Calculated properties

r²SCAN gives CuRhSnSe4 in Imma a nearest neighbours (Cu–Se) of 2.42 Å, a nearest neighbours (Rh–Se) of 2.51 Å and a nearest neighbours (Sn–Se) of 2.67 Å. r²SCAN predicts that CaCo₂B₂ (calcium cobalt boride) in No. 139 has a nearest neighbours (Co–B) of 1.95 Å and a nearest neighbours (Ca–B) of 3.01 Å. r²SCAN+rVV10 predicts that Sb₂AsSe₂ in No. 12 has a nearest neighbours (As–As) of 2.44 Å and a nearest neighbours (Sb–Se) of 2.57 Å. r²SCAN+rVV10 predicts that C₁₄H₁₄Cl₂N₂O₄ in No. 2 has a nearest neighbours (H–N) of 1.02 Å, a nearest neighbours (C–H) of 1.08 Å, a nearest neighbours (C–O) of 1.21 Å, a nearest neighbours (C–C) of 1.39 Å and a nearest neighbours (C–Cl) of 1.77 Å. r²SCAN+U predicts that AgCrF₆ (silver chromium fluoride) in No. 2 has a nearest neighbours (Cr–F) of 1.78 Å and a nearest neighbours (Ag–F) of 2.10 Å. r²SCAN predicts that the Ag-Zn-Al compound Ag₂Zn₄Al₃ in No. 156 has a nearest neighbours (Ag–Zn) of 2.63 Å, a nearest neighbours (Zn–Zn) of 2.70 Å, a nearest neighbours (Zn–Al) of 2.75 Å and a nearest neighbours (Ag–Al) of 2.77 Å. r²SCAN predicts that Ca₄CdF₁₀ (calcium cadmium fluoride) in No. 166 has a nearest neighbours (Cd–F) of 2.33 Å and a nearest neighbours (Ca–F) of 2.35 Å. r²SCAN+rVV10 predicts that BaSr₂S₃ (barium strontium sulfide) in No. 164 has a nearest neighbours (Sr–S) of 3.03 Å and a nearest neighbours (Ba–S) of 3.15 Å. r²SCAN+U gives Bi₂₅FeO₃₉ (bismuth iron oxide) in No. 146 a nearest neighbours (Fe–O) of 1.89 Å and a nearest neighbours (Bi–O) of 2.06 Å. r²SCAN gives Na₂CrVSe₄ (sodium chromium vanadium selenide) in No. 10 a nearest neighbours (Cr–Se) of 2.57 Å, a nearest neighbours (V–Se) of 2.59 Å and a nearest neighbours (Na–Se) of 2.94 Å. r²SCAN+rVV10 gives NH₄F in No. 215 a nearest neighbours (N–H) of 1.04 Å and a nearest neighbours (H–F) of 1.77 Å. r²SCAN predicts that SrPdCuAs₂ (strontium palladium copper arsenide) in No. 129 has a nearest neighbours (Cu–As) of 2.44 Å, a nearest neighbours (Pd–As) of 2.57 Å and a nearest neighbours (Sr–As) of 3.29 Å. r²SCAN gives the Zr-Ta compound ZrTa₄ in No. 87 a nearest neighbours (Ta–Ta) of 2.84 Å and a nearest neighbours (Zr–Ta) of 3.00 Å. r²SCAN gives SrBiNpO₆ (strontium bismuth neptunium oxide) in No. 163 a nearest neighbours (Np–O) of 2.02 Å, a nearest neighbours (Bi–O) of 2.34 Å and a nearest neighbours (Sr–O) of 2.56 Å. r²SCAN predicts that the La-Pt-Zn-In compound La₃Pt₂ZnIn₃ in No. 189 has a nearest neighbours (Zn–In) of 2.82 Å, a nearest neighbours (Pt–In) of 2.99 Å and a nearest neighbours (La–Pt) of 3.12 Å. r²SCAN gives La₃Pd₂B₂N₃ in No. 139 a nearest neighbours (B–N) of 1.41 Å, a nearest neighbours (Pd–B) of 2.31 Å and a nearest neighbours (La–N) of 2.54 Å. r²SCAN predicts that the Ti-Zn compound TiZn₁₅ in No. 187 has a nearest neighbours (Zn–Zn) of 2.65 Å and a nearest neighbours (Ti–Zn) of 2.69 Å. r²SCAN predicts that the Ti-Pt-In compound Ti₃Pt₄In in No. 51 has a nearest neighbours (Ti–Pt) of 2.74 Å and a nearest neighbours (Pt–In) of 2.81 Å. r²SCAN predicts that the Ta-V-Cr compound Ta₃VCr₈ in No. 156 has a nearest neighbours (Cr–Cr) of 2.36 Å, a nearest neighbours (Ta–Cr) of 2.77 Å and a nearest neighbours (V–Cr) of 2.78 Å. r²SCAN gives PaOS in No. 129 a nearest neighbours (Pa–O) of 2.36 Å and a nearest neighbours (Pa–S) of 2.90 Å. r²SCAN predicts that Sr2Ru3O10 in P-1 has a nearest neighbours (Ru–O) of 1.77 Å and a nearest neighbours (Sr–O) of 2.50 Å.